Compound, Space group, System, Theory, Remark, Highest optical phonon frequency at Γ [cm^-1]
IrSb3S6, P21/m, -, r²SCAN+rVV10, without LO-TO splitting, 363
ZnFeSb, P4/nmm, on the lattice of CuFeSb, PBEsol, without LO-TO splitting, 267
TiNiSi4, F222, -, PBEsol, without LO-TO splitting, 451
Mg₂Sc₂Pd, "I4/mmm, #139", -, PET-OMAD-S (machine-learned potential), without LO-TO splitting, 252